formula & space group & functional & unit cell volume [Å³] & number of atoms in the cell & volume per atom [Å³] \\
\hline
CrGaS$_2$Br$_2$ & Pmm2, No. 25 & rev-vdW-DF2 & 136.3 & 6 & 22.71 \\